Task: estimate the PBE0 result for LiC (Immm) (+1.6% (001) biaxial strain).
Answer: calculated electronic band gap 5.43 eV

Task: estimate the PBE result for SrRuSi₃ (I4mm).
Answer: volume 18.4 Å³/atom

Q: What does PET-MAD-S 1.6 (machine-learned potential) give for Nb3N2 (R-3m) (remark: without LO-TO splitting)?
A: The ω_max(Γ) is 484 cm^-1.

Q: What does PBE give for Na₃ClI₂ (P3̄m1) ((0001) biaxial strain, ε∥ = +3%, ε⊥ = 0)?
A: The low-frequency dielectric constant is 10.8.